Crystal, Symmetry, Method, Calculated direct QP gap (G₀W₀+SOC) [eV], Calculated offset of the smallest direct gap above the band gap in G0W0 with SOC [eV]
F1 O2 Sn1 Y1, P4/nmm, G0W0 from r2SCAN (with r2SCAN's spin-orbit coupling added), 3.98, 0.45